{"compound": "ordered Ta0.5Nb0.5P", "space_group": "Pc", "method": "PBEsol", "mean linear thermal expansion coefficient at 300 K [10⁻⁶/K]": 5.101, "mean Grüneisen parameter at 300 K": 1.392, "heat capacity at constant pressure at 300 K [J/(mol K)]": 43.04, "entropy at 298.15 K [J/(mol K)]": 45.24}
{"compound": "Zr2VB6", "space_group": "R-3m", "method": "PBEsol", "mean linear thermal expansion coefficient at 300 K [10⁻⁶/K]": 5.281, "mean Grüneisen parameter at 300 K": 1.429, "heat capacity at constant pressure at 300 K [J/(mol K)]": 144.90, "entropy at 298.15 K [J/(mol K)]": 107.28}
{"compound": "CsCl-type AuSc", "method": "PBEsol", "mean linear thermal expansion coefficient at 300 K [10⁻⁶/K]": 13.99, "mean Grüneisen parameter at 300 K": 2.280, "heat capacity at constant pressure at 300 K [J/(mol K)]": 50.58, "entropy at 298.15 K [J/(mol K)]": 93.78}
{"compound": "ZnTe (zinc telluride)", "space_group": "F-43m", "method": "PBEsol", "mean linear thermal expansion coefficient at 300 K [10⁻⁶/K]": 8.182, "mean Grüneisen parameter at 300 K": 0.872, "heat capacity at constant pressure at 300 K [J/(mol K)]": 48.38, "entropy at 298.15 K [J/(mol K)]": 81.80, "experiment": "linear thermal expansion coefficient = 8.5 10⁻⁶/K (zincblende, 300 K), Grüneisen parameter = 0.07 (zincblende, low-temperature limit, from thermal expansion), heat capacity = 11.9 cal/(mol K), standard entropy = 78.2 J/(mol K) (298 K)"}